Calculated properties

[r²SCAN] Nb4NiInC2 (P-6m2, hexagonal), neutral native niobium interstitial, 32-atom cell: largest shift of a host atom = 0.460 Å